Mg2MnCdSeTe3 (Pm), on the lattice of Mg2CdHgSeTe3 by PBEsol+DMFT => long-time d-shell moment in the paramagnet (maximum over sites) 4.843 Bohr magnetons, largest instantaneous d-shell magnetic moment 4.859 Bohr magnetons
YMn4Al8 (I4/mmm), Fe_Mn, 25% Fe doping by PBEsol+DMFT => long-time d-shell moment in the paramagnet (maximum over sites) 2.348 Bohr magnetons, largest instantaneous d-shell magnetic moment 2.822 Bohr magnetons
Ti2TaSn (P4/mmm), (110) surface, 4.8-Å-thick slab by PBEsol+DMFT => long-time d-shell moment in the paramagnet (maximum over sites) 0.329 Bohr magnetons, largest instantaneous d-shell magnetic moment 1.660 Bohr magnetons, quasiparticle mass enhancement 1.218
lutetium titanate (C2/m), [001] axis strained uniaxially by +1.5% by PBEsol+DMFT => long-time d-shell moment in the paramagnet (maximum over sites) 0.040 Bohr magnetons, largest instantaneous d-shell magnetic moment 1.195 Bohr magnetons
Mn2CdHgS3Se (Pm), on the lattice of Zn2CdHgS3Se by PBEsol+DMFT => long-time d-shell moment in the paramagnet (maximum over sites) 4.777 Bohr magnetons, largest instantaneous d-shell magnetic moment 4.800 Bohr magnetons
W2Mo2Te3S3Se2 (Pm) by PBEsol+DMFT => long-time d-shell moment in the paramagnet (maximum over sites) 0.048 Bohr magnetons, largest instantaneous d-shell magnetic moment 1.760 Bohr magnetons
NiCuSn4 (P4/mmm) by PBEsol+DMFT => long-time d-shell moment in the paramagnet (maximum over sites) 0.045 Bohr magnetons, largest instantaneous d-shell magnetic moment 0.950 Bohr magnetons, quasiparticle mass enhancement 1.075
Ni2AuCu (P4mm), Pd_Ni (12-fold site), substituted fraction x = 1/16 by PBEsol+DMFT => long-time d-shell moment in the paramagnet (maximum over sites) 0.395 Bohr magnetons, largest instantaneous d-shell magnetic moment 1.024 Bohr magnetons